DFT results

With r2SCAN+U, we obtain for Li2Al2CrSbO8 (Cm) a splitting between the top valence band and the next same-spin band of 0.00 eV. With r²SCAN, we obtain for CaMnSe₂ (P3̄m1, #164) a splitting between the top valence band and the next same-spin band of 0.12 eV. With r²SCAN, we obtain for RbMnNpO₆ (P312, #149) a splitting between the top valence band and the next same-spin band of 0.03 eV. With r²SCAN, we obtain for ScFe₂Ge₂ (Pbcm, #57) a splitting between the top valence band and the next same-spin band of 0.00 eV. Calculations on CeTaV₂O₆ (R3, #146) with r2SCAN+U yield a splitting between the top valence band and the next same-spin band of 0.46 eV and an energy distance to the opposite-spin VBM of 0.22 eV. With r2SCAN+U, we obtain for Eu₂NbVO₆ (P2₁/c, #14) a splitting between the top valence band and the next same-spin band of 0.07 eV. With r2SCAN+U+rVV10, we obtain for MnSiF₆·6H₂O (P3̄, #147) a splitting between the top valence band and the next same-spin band of 0.00 eV and an energy distance to the opposite-spin VBM of 2.22 eV. With r²SCAN, we obtain for Li₂ScNpF₈ (C2, #5) a splitting between the top valence band and the next same-spin band of 0.01 eV. Calculations on Ba2ThTcO6 (Fm-3m) with r²SCAN yield a splitting between the top valence band and the next same-spin band of 0.34 eV. Calculations on AgCrF₅ (C2/m, #12) with r2SCAN+U yield a splitting between the top valence band and the next same-spin band of 0.07 eV. Calculations on Cu2V2O7 (Fdd2) with r²SCAN yield a splitting between the top valence band and the next same-spin band of 0.00 eV. With r2SCAN+U, we obtain for Y₂FeSbO₇ (Imma, #74) a splitting between the top valence band and the next same-spin band of 0.54 eV. Calculations on Ca2CoSi2O7 (P-421m) with r2SCAN+U yield a splitting between the top valence band and the next same-spin band of 0.18 eV. Calculations on KNaCuBr4 (P-1) with r2SCAN+rVV10 yield a splitting between the top valence band and the next same-spin band of 0.00 eV. Calculations on Ba₂CuMgSb₂F₁₄ (P1̄, #2) with r²SCAN yield a splitting between the top valence band and the next same-spin band of 0.16 eV and an energy distance to the opposite-spin VBM of 0.16 eV. With r²SCAN, we obtain for RuSbO4 (I41md) a splitting between the top valence band and the next same-spin band of 0.35 eV.